First-principles data

Pt7Cu on 6H-SiC(000-1) was studied in r²SCAN, where its interfacial energy γ equals -0.09 J/m^2.